Computed values

DFT (r2SCAN) predicts that Ba3SrZn2O6 in C2 has a unit-cell volume of 407.3 Å³, a number of formula units Z of 2 and a volume per atom of 16.97 Å³.
HISS gives MoSiGe in P3_212 a unit cell volume of 123.9 Å³ and a number of atoms in the cell of 9.
DFT (PBE) predicts that L12 Pb3La in Pm-3m has a unit cell volume (4 atoms) of 123.4 Å³.
r2SCAN+rVV10 gives Lu2CaTe2Br4 in C2/m a cell volume of 595.8 Å³ and a number of formula units Z of 2.
DFT (r2SCAN) predicts that La3PtSi2 in Pnma has a cell volume of 645.1 Å³, a number of atoms in the cell of 24 and a volume per atom of 26.88 Å³.
DFT (r2SCAN) gives delafossite CuRhO2 in R-3m a conventional cell volume (hexagonal axes, Z = 3) of 141.2 Å³ and a volume per atom of 11.77 Å³.
SevenNet-0 (machine-learned potential) gives CrZnF6 in R-3 a unit-cell volume (hexagonal axes) of 325.1 Å³ and a number of atoms in the cell of 24.
DFT (r2SCAN) predicts that Rh6Co3Nb in C2/m has a cell volume of 269.8 Å³, a number of atoms in the cell of 20 and a volume per atom of 13.49 Å³.
DFT (r2SCAN) predicts that ZnCaRb2F6 in Fm-3m has a conventional cell volume of 622.7 Å³, a number of atoms in the cell of 40 and a volume per atom of 15.57 Å³.
DFT (r2SCAN) predicts that Hf6GeAs2 in P-62m has a volume of the unit cell (9 atoms) of 172.4 Å³ and a volume per atom of 19.16 Å³.
DFT (PBEsol) predicts that Al3Si11C10N4 in P-4m2 has a unit cell volume of 287.6 Å³ and a number of atoms in the cell of 28.
DFT (PBEsol) predicts that SnZrScN in P-6m2 has a unit-cell volume (Z = 2) of 133.2 Å³.
DFT (PBEsol) gives Pb2SSe in R-3m a unit cell volume (hexagonal axes) of 324.2 Å³ and a number of formula units Z of 3.
SevenNet-l3i5+D3(BJ) (machine-learned potential) gives Zn2HgCd5Se8 in P3m1 a unit cell volume of 437.6 Å³ and a number of atoms in the cell of 16.
MACE-MPA-0 (machine-learned potential) gives SnCd4S5 in R-3m a unit-cell volume (hexagonal axes) of 649.0 Å³ and a number of formula units Z of 3.
PET-OMat-S (machine-learned potential) gives SnCaTe2 in P4/mmm a volume of the conventional unit cell (4 atoms) of 131.9 Å³.